DFT results

rhombohedral barium titanate by OFR2 => calculated band gap 2.4 eV [lab value: BaTiO3 (phase not stated): band gap = 3.41 eV (polycrystal, thermal gap extrapolated to 0 K from high-temperature redox enthalpies, high-temperature equilibrium conductivity)]
cubic PbMo3 (space group Pm-3n), on the lattice of Mo3Sn by DFT (r2SCAN) => calculated band gap 0.0 eV
orthorhombic RhMgSr2O5 (space group Cmc21) by DFT (r2SCAN) => calculated band gap 0.2 eV
tetragonal BiSc3Te2 (space group I4/mmm), (110)-oriented surface, 11.7 Å film by DFT (r2SCAN) => calculated band gap 0.0 eV
cubic Cs3FrAt4 (space group Im-3m) by r2SCANh => calculated band gap 3.9 eV
ZnMo2O7 (space group P21/c) by an optimally tuned hybrid with spin-orbit coupling => calculated band gap 5.8 eV
trigonal Zr3NiS6 (space group P-31c) by hybrid DFT (HSE06) => calculated band gap 0.0 eV
monoclinic AgLaSe2 (space group Pm) by hybrid DFT (HSE06) => calculated band gap 0.6 eV